First-principles data

| formula | symmetry | case | functional | result |
|---|---|---|---|---|
| CsBiCuCl6 | C2 | - | r²SCAN+U+rVV10 | energy above hull 62 meV/atom; density 3.46 g/cm³; formation energy with spin-orbit coupling -1.209 eV/atom |
| Au2AgZn | P4/mmm | under 12 GPa | HISS | density of states within about 0.2 eV of the Fermi level 0.231 states/eV per atom; mean Fermi velocity 11.87 10⁵ m/s |
| Y2MgRh5Si2 | P4/mbm | - | r2SCAN | volume 16.5 Å³ per atom |
| Ba2Sr2Zn3Si5 | P-6m2 | - | r2SCAN | permittivity at 633 nm (ε1) 3.9; permittivity at 633 nm (ε2) 13 |
| Zr2PtSi2 | P4/mbm | - | PET-OMat-S (machine-learned potential) | volume 17.0 Å³ per atom |
| AuC2N3 | Cmcm | - | rev-vdW-DF2 | mean electron mass 0.27 electron masses |
| Zn2SiS4 | I-4 | bands: hse06, direction: fastest, kelvin: 300, field: 100, length: 50 | ensemble Monte Carlo (on r²SCAN's valleys corrected by HSE06) | maximum drift velocity of electrons 1.26 10⁷ cm/s; field at which electrons reach 90% of their maximum velocity 88 kV/cm; fall of the electrons' velocity between the field of its maximum and twice that field 15 %; drift velocity of electrons at 100 kV/cm 1.19 10⁷ cm/s; mean energy of electrons at 100 kV/cm 0.134 eV; mean velocity of electrons over their first 50 nm at 100 kV/cm 1.18 10⁷ cm/s |
| Au5Al2 | C2/c | - | r2SCAN | permittivity at 633 nm (ε1) -17; permittivity at 633 nm (ε2) 16 |